{"formula": "AgNbO3/NaNbO3 heterojunction, pseudomorphic on NaNbO3(001)", "xc": "a dielectric-dependent hybrid with spin–orbit coupling", "valence band offset of AgNbO3 with respect to NaNbO3 [eV]": 1.110, "computed band gap of AgNbO3 [eV]": 2.098, "computed band gap of NaNbO3 [eV]": 3.531}
{"formula": "AgCsK4P2", "sg": "P63/mmc", "xc": "r2SCAN+rVV10", "energy above the convex hull [meV/atom]": 8, "cohesive energy [eV/atom]": 2.23, "mass per unit volume [g/cc]": 2.84}
{"formula": "AgAl2PdTa2", "sg": "C2/m", "xc": "r2SCAN", "lowest optical-branch frequency at the BZ center (negative for an imaginary mode) [cm^-1]": 50.54}
{"formula": "CoGeTe", "sg": "Pbca", "xc": "r2SCAN", "shear modulus G [GPa]": 87.0, "Young's modulus [GPa]": 207, "Poisson ratio": 0.19, "mass per unit volume [g/cc]": 8.08, "bulk modulus (K) [GPa]": 111, "universal elastic anisotropy index": 0.10}
{"formula": "inverse Heusler CoFe2Ge", "xc": "PET-OMat-S (machine-learned potential)", "B0 [GPa]": 199}
{"formula": "Sr2MgRuO6", "sg": "Fm-3m", "xc": "r2SCAN", "magnetic polarization J [T]": 0.19, "P(EF) [%]": 100}
{"formula": "AsGeN2Ti4", "sg": "P-6m2", "xc": "r2SCAN", "B0 [GPa]": 182}
{"formula": "Hf2Se3", "sg": "P21/m", "xc": "r2SCAN", "DOS at EF with SOC [per eV per atom]": 0.11}
{"formula": "LiCa2AgBr6", "sg": "R3", "case": "+3% uniaxial strain along [1-100]", "xc": "PET-OMat-S (machine-learned potential)", "V/N [Å³/atom]": 30}
{"formula": "AlLu2O6Sc", "sg": "P21/c", "xc": "r2SCAN", "net magnetic moment μ [μB per atom]": 0.0}
{"formula": "Ti2MoMn3", "sg": "P4/mmm", "xc": "r2SCAN", "Ti 3d PDOS per atom integrated over occupied states": 2.9, "occupied Ti 3d band center relative to the Fermi level [eV]": -1.86, "Mo 4d PDOS per atom integrated over occupied states": 5.3, "occupied Mo 4d band center relative to the Fermi level [eV]": -3.17, "Mn 3d PDOS per atom integrated over occupied states": 6.0, "occupied Mn 3d band center relative to the Fermi level [eV]": -1.80}
{"formula": "C6H7AgN2O2S", "sg": "P21/c", "xc": "r2SCAN+rVV10", "energy above the convex hull [meV/atom]": 267, "cohesive energy [eV/atom]": 4.62, "mass per unit volume [g/cc]": 2.45}
{"formula": "As6BaPt4", "sg": "C2/c", "xc": "r2SCAN", "44 component of the elastic stiffness tensor in Voigt notation [GPa]": 41.9, "55 component of the elastic stiffness tensor in Voigt notation [GPa]": 48.4, "66 component of the elastic stiffness tensor in Voigt notation [GPa]": 93.4, "15 component of the elastic stiffness tensor in Voigt notation [GPa]": 3.3, "25 component of the elastic stiffness tensor in Voigt notation [GPa]": -2.1, "35 component of the elastic stiffness tensor in Voigt notation [GPa]": -6.5}
{"formula": "AlBa2Ga3Pt4", "sg": "P-4m2", "xc": "r2SCAN", "Im ε_inter at ħω = 0.5 eV": 77, "Im ε_inter at ħω = 0.75 eV": 59, "Im ε_inter at ħω = 1 eV": 38, "Im ε_inter at ħω = 1.25 eV": 26, "Im ε_inter at ħω = 1.5 eV": 17, "Im ε_inter at ħω = 2 eV": 13}
{"formula": "K2CeAs2O6", "sg": "P-3m1", "xc": "r2SCAN", "energy above the convex hull [meV/atom]": 34, "cohesive energy [eV/atom]": 4.78, "mass per unit volume [g/cc]": 3.64}
{"formula": "Cs2HgSiTe4", "sg": "P-1", "xc": "r2SCAN+rVV10", "V/N [Å³/atom]": 40}
{"formula": "AlGa3P4", "sg": "Pm", "xc": "HSE06", "heat of formation [eV/atom]": -0.6}
{"formula": "HINa2", "sg": "P4/mmm", "xc": "MS0", "computed E_gap [eV]": 3.6}
{"formula": "alpha-aluminium oxide", "case": "on the r2SCAN structure", "xc": "PBEsol", "remark": "on the structure from r²SCAN, of the electrons alone, at long wavelengths", "index of refraction (n)": 1.81, "birefringence magnitude": 0.00946, "experiment": "refractive index 1.769 (sapphire, at 589.3 nm, 293 K), size of the birefringence 0.008 (corundum, single crystal, visible)"}
{"formula": "half-Heusler NdPdBi(100)/cubic BaSnO3(100) interface", "xc": "r2SCAN+rVV10", "work of separation [J m⁻²]": 1.47, "d_min (film–substrate) [angstrom]": 2.21, "interface dipole potential [eV]": -0.0609}
{"formula": "FeMg2O8Ta2", "sg": "C2/c", "xc": "HSE06", "computed minimum direct band gap [eV]": 3.25, "computed Eg (with SOC) [eV]": 3.16}
{"formula": "TlSe-type InKS2", "xc": "r2SCAN", "occupied S 3p band centre relative to the VBM [eV]": -1.45}
{"formula": "CsSb2F11", "sg": "P21/c", "xc": "r2SCAN shifted to the HSE06 gap", "refractive index n (λ → ∞)": 1.43, "ε∞": 2.04, "589 nm refractive index": 1.44, "long-wavelength birefringence": 0.004, "birefringence Δn at 589 nm": 0.004, "νd": 81}
{"formula": "BaBiO6Sb", "sg": "P-31c", "case": "K-on-Ba substitution", "xc": "r2SCAN with HSE06 band edges", "remark": "further charges may be stable", "no. of unpaired e⁻ (charge +1)": 0.00, "no. of unpaired e⁻ (charge 0)": 1, "no. of unpaired e⁻ (charge -1)": 0.00}